DFT results

Formula  Symmetry  Theory  C11 [GPa]  C12 [GPa]  C13 [GPa]  C33 [GPa]  C44 [GPa]  C66 [GPa]
W4ThNa4O16  I41/a  DFT (r2SCAN)  71.5  29.2  34.9  68.9  20.8  17.3